Computed values

compound, space group, case, functional, remark, result, measured
V4ZnAlC2, P-6m2, same cell size and shape as V4AuAlC2, r2SCAN, -, 300 K lattice-scattering resistivity in the basal plane 42.02 uOhm cm; c-axis electron-phonon resistivity at 300 K 99.14 uOhm cm; electronic mean free path at T = 300 K 3.764 nm, -
MgCd, P4/mmm, on the lattice of PdCd, PBEsol, -, 300 K lattice-scattering resistivity in the basal plane 3.244 uOhm cm; c-axis electron-phonon resistivity at 300 K 3.035 uOhm cm; λ_e-ph 0.208; electronic mean free path at T = 300 K 28.68 nm, -
YScCTe, P-6m2, -, r2SCAN, doubtful, 300 K lattice-scattering resistivity in the basal plane 60.44 uOhm cm; c-axis electron-phonon resistivity at 300 K 301.3 uOhm cm; λ_e-ph 0.231; electronic mean free path at T = 300 K 7.749 nm, -
NbWAl, I4mm, on the lattice of VWAl, PBEsol, -, 300 K lattice-scattering resistivity in the basal plane 38.71 uOhm cm; c-axis electron-phonon resistivity at 300 K 30.57 uOhm cm; λ_e-ph 0.542; electronic mean free path at T = 300 K 3.925 nm, -
Y4Ga2Al, R-3m, -, r2SCAN, doubtful, 300 K lattice-scattering resistivity in the basal plane 226.6 uOhm cm; c-axis electron-phonon resistivity at 300 K 203.3 uOhm cm; λ_e-ph 1.177; electronic mean free path at T = 300 K 1.418 nm, -
hcp elemental rhodium, -, under 12 GPa, r2SCAN, -, 300 K lattice-scattering resistivity in the basal plane 8.916 uOhm cm; c-axis electron-phonon resistivity at 300 K 5.911 uOhm cm; λ_e-ph 0.490; electronic mean free path at T = 300 K 5.611 nm, "Rh (Fm-3m) at ambient pressure: resistivity 4.35 μΩ cm (near 273 K (temperature printed as 237 K)), resistivity 4.3 μΩ cm (273 K, residual resistivity subtracted), electron–phonon coupling constant 0.27 (empirical, from tunnelling, Tc and specific heat)"